Calculated properties

| compound | space group | system | method | remark | result |
|---|---|---|---|---|---|
| NiSi on Si(111), with segregated In | - | - | r2SCAN with HSE06 band edges | this method failed its lab check | n-type SBH 0.61 eV; p-type SBH 0.51 eV |
| monoclinic hafnia | - | N–S defect pair (Nᵢ–S_O) | PBE0 | S_O–N_i(+5) can rearrange into a lower defect; S_O–N_i(+5) may not be converged; S_O–N_i can rearrange into a lower defect; a level of S_O–N_i may be missing | metastable (+5/+4) level relative to the valence band maximum 1.55 eV |
| cubic La₆Sr₂₁O₂₆ | Fm3̄m, #225 | - | r²SCAN | - | formation energy from the elements -2.88 eV/atom |
| TlNpO4 | C2/c | - | r2SCAN + spin-orbit coupling | - | valence-band spin splitting 0.00 meV; valence-band spin-splitting strength αv 0.00 eV Å; SOC-induced conduction-band spin splitting 0.00 meV; conduction-band spin-splitting coefficient α 0.00 eV Å |
| Ti6CN5 | C2/m | - | r²SCAN | - | unscreened plasma energy of the conduction electrons 5.37 eV; minimum unscreened ħω_p over polarizations 4.37 eV; first (lowest) plasmon energy 2.34 eV; extent of the optically clear region above the plasmon energy 0.00 eV; quasi-static Q_LSPR (−ε1/ε2) at 633 nm 2.1; opaque-surface solar absorptance α_sol 32 % |
| tetragonal PtPd₂LaSi | P4mm, #99 | - | r²SCAN | - | average La Bader charge 1.70 e; average Pd Bader charge -0.63 e; average Pt Bader charge -1.34 e; average Si Bader charge 0.91 e |
| triclinic mercury(II) molybdate (HgMoO₄) | P1̄, #2 | - | r2SCAN+U | - | calculated minimum direct band gap 2.59 eV |
| chalcopyrite Ga₀.₅Al₀.₅As | - | - | HSE06 | - | formation energy from the elements -0.53 eV/atom |